Computed values

inverse spinel SnMg2O4 (Imma, No. 74) | HSE06 | theoretical smallest direct gap: 4.484 eV
BaMgAg (Pnma), (001) surface, 4.5 Å film | HSE06 | work function: 2.17 eV
Ba4Ru3O10 (Cmce), (001) surface, ending in half a plane of O over RuO2, from the bulk band edges | r2SCAN | surface electron affinity: 3.86 eV
AuBa4O (P21/m, No. 11) | HSE06 | theoretical band gap: 0.00 eV
C3H3F3LiNO3S (P21/c, No. 14) | r²SCAN+rVV10 | elastic constant (C11): 22.7 GPa | elastic constant (C12): 9.5 GPa | elastic constant (C13): 11.0 GPa | elastic constant (C22): 18.2 GPa | elastic constant (C23): 6.1 GPa | elastic constant (C33): 23.6 GPa
Sc3Ge6SbTe12(010) (P-1, No. 2) | r²SCAN+rVV10 | surface energy: 0.35 J/m²
Pb2Li2Se3 (C2/m, No. 12) | LDA | energy of formation: -0.81 eV per atom
SrAuAl (P213) | r2SCAN | electrons per atom (filled shells, Au 5d): 9.7 | band centre from the Fermi level (filled shells, Au 5d): -5.40 eV | electrons per atom (filled shells, Al 3p): 2.8 | band centre from the Fermi level (filled shells, Al 3p): -2.38 eV
C15H10BrNO2 (Cc, No. 9) | r²SCAN+rVV10 | electrons per atom (filled shells, N 2p): 3.2 | band centre from the valence band top (filled shells, N 2p): -6.62 eV | electrons per atom (filled shells, Br 4p): 4.9 | band centre from the valence band top (filled shells, Br 4p): -3.35 eV
CdKPO4 (I-4, No. 82) | G0W0+BSE | binding energy of the lowest direct exciton: 1.329 eV | energy of the lowest bright exciton: 5.327 eV | refractive index at 589 nm with excitons: 1.558
TiIn2RbCl6 (R3, No. 146) | PET-OMat-S (machine-learned potential) | energy of formation: -1.53 eV per atom
CaZrO3 (100) (Pnma)/FeCo (110) (Pm-3m) interface | r²SCAN+rVV10 (remark: an idealized interface; this method failed its lab check) | inverse interface capacitance with frozen ions: -2.2 m²/F | added equivalent oxide thickness with frozen ions: -0.8 Å
LaMgAl (Imma) | r2SCAN | quadrupole coupling size (Mg): 1.87 MHz | highest NQR line (Mg): 0.542 MHz | field gradient Vzz (Al): 1.97 ×10²¹ V/m² | field gradient's asymmetry (Al): 0.07 | quadrupole coupling size (Al): 6.98 MHz | highest NQR line (Al): 2.09 MHz
PdSi2 (Pnnm, No. 58) | LDA | density of states within about 0.2 eV of the Fermi level: 0.316 states/eV per atom
Cu3Rh4Ge (I4/mmm, No. 139) | r²SCAN+SOC | magnetic anisotropy constant: 0.067 MJ/m³ | spin magnetisation: 0.15 T
Al8CuIr2 (Immm, No. 71) | r2SCAN | interband ε2 (3 eV): 17 | interband ε2 (5 eV): 13